Calculated properties

r2SCAN predicts that TiFe5 (Cmmm, no. 65) has a Re ε_r at 633 nm wavelength of 2.4 and a dielectric loss factor ε″ at 633 nm wavelength of 24.
r2SCAN predicts that AgAlSeS (I212121, no. 24) (remark: signs depend on the cell's orientation) has an ionic contribution to the Pockels coefficient r41 of 1.26 pm/V, an ionic contribution to the Pockels coefficient r63 of 1.09 pm/V and an ionic contribution to the Pockels coefficient r52 of 0.54 pm/V.
r2SCAN gives the ReSi–SiGe(001) interface an interfacial energy of 1.21 J/m^2.
r2SCAN+U gives EuNi2V2O8 (R-3) an average Bader charge of Eu of 1.74 e, an average Bader charge of Ni of 1.38 e, an average Bader charge of V of 2.23 e and an average Bader charge of O of -1.12 e.
r2SCAN+rVV10 predicts that C20H13BrClN3O (P-1, no. 2) has an average Bader charge of C of 0.18 e, an average Bader charge of H of 0.07 e, an average Bader charge of O of -1.17 e, an average Bader charge of N of -0.99 e, an average Bader charge of Br of -0.09 e and an average Bader charge of Cl of -0.22 e.
r2SCAN gives AgCuIn2Sn2S8 (Imm2, no. 44) a maximum longitudinal piezoelectric modulus e of 0.18 C/m2, a maximum longitudinal piezoelectric strain coefficient of 2.3 pC/N, a largest shear piezoelectric strain coefficient of 4.5 pC/N, an absolute hydrostatic piezoelectric constant d_h of 0.2 pC/N, a highest longitudinal piezoelectric coefficient g of 19.9 mV m/N and a maximum thickness-mode electromechanical coupling coefficient k_t² of 0.2 %.
PBEsol predicts that Rh4NiAl5 (P4/mmm) has a wavenumber of the lowest-lying optical phonon at the Brillouin zone centre (negative if imaginary) of 81.29 cm-1.
r2SCAN predicts that BaSn2 (P-3m1, no. 164) has a pressure shift rate of the highest-frequency vibrational mode of 4.9 cm-1/GPa, a mode Grüneisen parameter of the highest-frequency phonon of 1.10, a minimum mode Grüneisen parameter for frequencies at or above 50 cm-1 of 0.5 and a K of 36 GPa.